Computed values

cubic K₂SiH₆ (Fm3̄m), reaction: emptying_H2 / the RPA on a reaction (on r2SCAN's orbitals, with some energies from r2SCAN) (remark: with the correction of another form of a product) / mean energy to give off all its H2 by the RPA 0.63 eV per molecule